{"formula": "monoclinic Pb2InBr5", "sg": "P21/c, #14", "xc": "r2SCAN+rVV10", "hole mass (at 2° from the normal to the bc plane) [m_e]": 0.72, "hole mass (at 2° from c) [m_e]": 1.2, "hole mass (along b) [m_e]": 1.4}
{"formula": "monoclinic NaLiCuBr3", "sg": "P21/m, #11", "xc": "r2SCAN meta-GGA", "hole mass (along b) [m_e]": 1.2}
{"formula": "LiTmSiO4", "sg": "Pnma", "xc": "r2SCAN meta-GGA", "hole mass (along b) [m_e]": 1.4, "hole mass (along c) [m_e]": 11}
{"formula": "triclinic TlAg2MoCl8", "sg": "P-1, #2", "xc": "r2SCAN+U+rVV10", "hole mass (at 13° from a) [m_e]": 6.4, "hole mass (at 13° from c) [m_e]": 6.7, "hole mass (at 3° from the normal to the ac plane) [m_e]": 32}
{"formula": "monoclinic Ba2DyPaS6", "sg": "P21/c, #14", "xc": "r2SCAN+rVV10", "hole mass (at 17° from the normal to the ab plane) [m_e]": 3.1, "hole mass (at 17° from a) [m_e]": 3.9, "hole mass (along b) [m_e]": 4.8}
{"formula": "monoclinic Na2CdZrS4", "sg": "P2/m, #10", "xc": "r2SCAN meta-GGA", "hole mass (along b) [m_e]": 0.32, "hole mass (along a) [m_e]": 1.2, "hole mass (normal to the ab plane) [m_e]": 31}
{"formula": "triclinic C4H10ClNO", "sg": "P-1, #2", "xc": "r2SCAN+rVV10", "hole mass (at 21° from [10−1]) [m_e]": 4.0, "hole mass (at 13° from [101]) [m_e]": 5.4, "hole mass (at 6° from b) [m_e]": 7.6}
{"formula": "monoclinic K3NaNp2Te6", "sg": "C2/m, #12", "xc": "r2SCAN+rVV10", "hole mass (at 15° from a) [m_e]": 7.6, "hole mass (along b) [m_e]": 12, "hole mass (at 15° from the normal to the ab plane) [m_e]": 18}